{"compound": "HfTiSb", "space_group": "I4mm", "method": "PBEsol+DMFT", "electronic specific heat coefficient [mJ/(mol K²)]": 9.381}
{"compound": "SnMo2Hf", "space_group": "P2_1/m", "method": "PBEsol+DMFT", "electronic specific heat coefficient [mJ/(mol K²)]": 7.228}
{"compound": "CuCo4Ta", "space_group": "F-43m", "system": "under biaxial strain of +4.5% in the (001) plane, other dimensions fixed", "method": "PBEsol+DMFT", "electronic specific heat coefficient [mJ/(mol K²)]": 47.190}
{"compound": "Nb2RhTe4", "space_group": "C2/m", "method": "DFT (r2SCAN)", "E_above_hull [meV per atom]": 60, "atomisation energy per atom [eV atom⁻¹]": 4.40, "density of states at the Fermi energy [per eV per atom]": 0.45, "band value of the electronic specific heat coefficient [mJ/(mol K²)]": 7.42, "density [g/cm^3]": 8.13, "formation energy with SOC [eV atom⁻¹]": -0.478}
{"compound": "Sc2Ba2Si2O", "space_group": "I4/mmm", "method": "r2SCAN+rVV10", "E_above_hull [meV per atom]": 0.0, "atomisation energy per atom [eV atom⁻¹]": 5.07, "density of states at the Fermi energy [per eV per atom]": 0.014, "band value of the electronic specific heat coefficient [mJ/(mol K²)]": 0.21, "density [g/cm^3]": 4.27}
{"compound": "RuGe", "space_group": "Pm-3m", "method": "PBEsol+DMFT", "electronic specific heat coefficient [mJ/(mol K²)]": 0.880}
{"compound": "CaLaRuCu", "space_group": "Amm2", "method": "PBEsol+DMFT", "electronic specific heat coefficient [mJ/(mol K²)]": 3.096}
{"compound": "BiAgBa", "space_group": "P6_3/mmc", "method": "r2SCAN+rVV10", "E_above_hull [meV per atom]": 0.0, "atomisation energy per atom [eV atom⁻¹]": 3.44, "density of states at the Fermi energy [per eV per atom]": 0.004, "band value of the electronic specific heat coefficient [mJ/(mol K²)]": 0.027, "density [g/cm^3]": 7.69, "formation energy with SOC [eV atom⁻¹]": -0.773}
{"compound": "Ni20Sc3B6", "space_group": "Fm-3m", "method": "DFT (r2SCAN)", "E_above_hull [meV per atom]": 0.0, "atomisation energy per atom [eV atom⁻¹]": 5.34, "density of states at the Fermi energy [per eV per atom]": 0.56, "band value of the electronic specific heat coefficient [mJ/(mol K²)]": 38.3, "density [g/cm^3]": 7.79}
{"compound": "loellingite iron diarsenide (FeAs2)", "system": "at a pressure of 8 GPa", "observed": "FeAs2 (Pnnm) at ambient pressure: heat capacity = 17.8 cal/(mol K) (283 to 373 K); FeAs2 (loellingite, Pnnm) at ambient pressure: standard entropy = 80.06 J/(mol K) (298 K)", "method": "DFT (r2SCAN)", "lowest ω_opt(Γ) (< 0 if imaginary) [cm^-1]": 140.1, "orientation-averaged linear thermal expansion coefficient αL(300 K) [ppm/°C]": 6.064, "Grüneisen coefficient at a temperature of 300 K": 1.322, "heat capacity Cp at 300 K [J/(mol K)]": 66.69, "S at 298.15 K [J/(mol K)]": 71.16}
{"compound": "Ag7SbSe6", "space_group": "R3", "method": "DFT (r2SCAN)", "E_above_hull [meV per atom]": 57, "atomisation energy per atom [eV atom⁻¹]": 2.80, "density of states at the Fermi energy [per eV per atom]": 0.07, "band value of the electronic specific heat coefficient [mJ/(mol K²)]": 2.2, "density [g/cm^3]": 7.10, "formation energy with SOC [eV atom⁻¹]": -0.097}
{"compound": "Hf4N5", "space_group": "I4/m", "method": "r2SCAN, harmonic", "edge wavenumber ratio ν_high/ν_low for the first gap in the r2SCAN lattice vibration spectrum (1 in the absence of a gap)": 1.4, "zero-point energy EZP from r2SCAN phonons [meV per atom]": 63.7, "entropy of lattice vibrations at 298 K at the r2SCAN level [J/(mol K)]": 190.8}
{"compound": "η-Ni6Mo6C", "method": "DFT (r2SCAN)", "heat capacity at constant volume (50 K) [J/(mol K)]": 51, "heat capacity at constant volume (100 K) [J/(mol K)]": 160, "heat capacity at constant volume (200 K) [J/(mol K)]": 256, "heat capacity at constant volume (298 K) [J/(mol K)]": 289, "heat capacity at constant volume (600 K) [J/(mol K)]": 315, "heat capacity at constant volume (1000 K) [J/(mol K)]": 321}
{"compound": "RuSrBa2O6", "space_group": "I4/m", "method": "PBEsol+DMFT", "electronic specific heat coefficient [mJ/(mol K²)]": 67.75}
{"compound": "AuBa6As", "space_group": "P-31c", "method": "DFT (r2SCAN)", "E_above_hull [meV per atom]": 47, "atomisation energy per atom [eV atom⁻¹]": 2.91, "density of states at the Fermi energy [per eV per atom]": 0.37, "band value of the electronic specific heat coefficient [mJ/(mol K²)]": 6.96, "density [g/cm^3]": 4.18, "formation energy with SOC [eV atom⁻¹]": -0.593}
{"compound": "ZrSc3O", "space_group": "Pm-3m", "method": "PET-OMAD-S (machine-learned potential)", "lowest ω_opt(Γ) (< 0 if imaginary) [cm^-1]": 189.4, "orientation-averaged linear thermal expansion coefficient αL(300 K) [ppm/°C]": 10.21, "Grüneisen coefficient at a temperature of 300 K": 1.238, "heat capacity Cp at 300 K [J/(mol K)]": 115.70, "S at 298.15 K [J/(mol K)]": 145.40}
{"compound": "Bi4Mg6Ba", "space_group": "I4/mmm", "method": "r2SCAN+rVV10", "E_above_hull [meV per atom]": 117, "atomisation energy per atom [eV atom⁻¹]": 2.50, "density of states at the Fermi energy [per eV per atom]": 0.44, "band value of the electronic specific heat coefficient [mJ/(mol K²)]": 11.3, "density [g/cm^3]": 5.65, "formation energy with SOC [eV atom⁻¹]": -0.357}
{"compound": "Ir2Ti2Ca", "space_group": "I4/mmm", "method": "PBEsol+DMFT", "electronic specific heat coefficient [mJ/(mol K²)]": 11.255}
{"compound": "TiS", "space_group": "P63/mmc", "method": "PBEsol+DMFT", "electronic specific heat coefficient [mJ/(mol K²)]": 4.796}
{"compound": "NiHf6Sb2", "space_group": "P-62m", "method": "PBEsol+DMFT", "electronic specific heat coefficient [mJ/(mol K²)]": 13.770}
{"compound": "FeMn2", "space_group": "C2/c", "method": "PBEsol+DMFT", "electronic specific heat coefficient [mJ/(mol K²)]": 10.728}
{"compound": "Zn3Pd2Ce", "space_group": "P6/mmm", "method": "DFT (r2SCAN)", "E_above_hull [meV per atom]": 0.0, "atomisation energy per atom [eV atom⁻¹]": 3.38, "density of states at the Fermi energy [per eV per atom]": 0.70, "band value of the electronic specific heat coefficient [mJ/(mol K²)]": 9.96, "density [g/cm^3]": 8.58}
{"compound": "YbRh", "space_group": "Pm-3m", "method": "DFT (r2SCAN)", "50 K vibrational entropy [J/(mol K)]": 12.2, "100 K vibrational entropy [J/(mol K)]": 35.2, "200 K vibrational entropy [J/(mol K)]": 66.2, "298 K vibrational entropy [J/(mol K)]": 85.4, "600 K vibrational entropy [J/(mol K)]": 119.8, "1000 K vibrational entropy [J/(mol K)]": 145.2}
{"compound": "PtIr5S8", "space_group": "F-43m", "method": "DFT (r2SCAN)", "E_above_hull [meV per atom]": 121, "atomisation energy per atom [eV atom⁻¹]": 5.02, "density of states at the Fermi energy [per eV per atom]": 0.61, "band value of the electronic specific heat coefficient [mJ/(mol K²)]": 20.3, "density [g/cm^3]": 9.79, "formation energy with SOC [eV atom⁻¹]": -0.376}